First-principles data

Q: What does GGA-PBEsol give for TaFeP (Pnma)?
A: The atomic volume is 12.4 Å³/atom.

Task: estimate the MACE-MPA-0 (machine-learned potential) result for YAl2 (P6/mmm) (-1% biaxial strain in the (0001) plane).
Answer: atomic volume 20.6 Å³/atom

Task: estimate the GGA-PBEsol result for ordered Ba0.5Sr0.5Mg2 (F-43m).
Answer: atomic volume 31.6 Å³/atom

Task: estimate the r2SCAN+rVV10 result for MoO2Br2 (Pmm2).
Answer: atomic volume 24.9 Å³/atom

Task: estimate the r²SCAN result for yttrium iridium hydride (YIrH6) (R-3m).
Answer: atomic volume 8.4 Å³/atom

Q: What does r2SCAN+rVV10 give for Ra4Cu2O4IBr (P2/m)?
A: The atomic volume is 28.8 Å³/atom.

Task: estimate the MACE-MPA-0 (machine-learned potential) result for potassium sodium bismuth bromide (KNa2BiBr6) (R3) ((0001)-plane biaxial strain: +0.8%).
Answer: atomic volume 35.8 Å³/atom

Task: estimate the GGA-PBEsol result for strontium hafnium rhodium oxide (Sr2HfRhO6) (Fm-3m) (at 10 gigapascals).
Answer: atomic volume 12.2 Å³/atom

Q: What does mBEEF give for palladium tin fluoride (PdSnF6) (R-3) ((0001)-plane biaxial strain: +0.75%)?
A: The atomic volume is 15.8 Å³/atom.

Q: What does r²SCAN give for Ag3CuBr8 (R-3m) (at 4 GPa)?
A: The atomic volume is 23.7 Å³/atom.

Task: estimate the r2SCAN+U result for ytterbium uranium oxide (YbUO4) (R-3m).
Answer: atomic volume 12.6 Å³/atom

Task: estimate the r2SCAN+rVV10 result for WNb3Se4Te4 (P3m1).
Answer: atomic volume 24.2 Å³/atom